First-principles data

ZnMo2O7 (C2/c) by r2SCAN meta-GGA => heat of formation -2.00 eV/atom
InAsO3 (R3m) by r2SCAN meta-GGA => heat of formation -1.52 eV/atom
Hf2SnSSe5 (P3m1) by rVV10 => heat of formation -1.01 eV/atom
PdMo2Nb3 (P4/mmm) by r2SCAN meta-GGA => heat of formation -0.14 eV/atom
Cr5Ba5O14 (P-3m1) by r2SCAN+U => heat of formation -2.68 eV/atom
Sc2BiTe (P63/mmc) by r2SCAN+rVV10 => heat of formation -1.12 eV/atom
Au2Pd6Cr (P42/mnm) by r2SCAN meta-GGA => heat of formation -0.12 eV/atom
BaP3 (C2/m) by r2SCAN+rVV10 => heat of formation -0.85 eV/atom
PdRhO3 (Cmmm) by r2SCAN meta-GGA => heat of formation -0.72 eV/atom
Ni3Ca2P (R-3m) by HSE06 hybrid DFT (remark: doubtful: it includes the strain energy of another functional's geometry) => heat of formation -0.38 eV/atom
CuIn2PSe2 (I-4m2) by HSE06+D3 => heat of formation -0.45 eV/atom
SnRbBr2F (P21/m) by r2SCAN+rVV10 => heat of formation -1.82 eV/atom